DFT results

1. Cu3VTe3S (R3m, rhombohedral), promethium substitutional on copper (Pm(Cu)): r2SCAN with HSE06 band edges (remark: further charges may be stable) unpaired electrons outside 4f shells (charge +2) 0.00, unpaired electrons outside 4f shells (charge +1) 1
2. Li2CN2 (I4/mmm), Pr on Li's site: r2SCAN with HSE06 band edges unpaired electrons outside 4f shells (charge +2) 0.00, unpaired electrons outside 4f shells (charge +1) 1, unpaired electrons outside 4f shells (charge 0) 0.00, unpaired electrons outside 4f shells (charge -1) 1